YPaS4 in C2/m by r²SCAN+rVV10 => conventional cell volume 323.2 Å³, number of formula units Z 2
SiS2 in I4122 by HSE06+D3 => conventional cell volume 501.6 Å³, number of formula units Z 8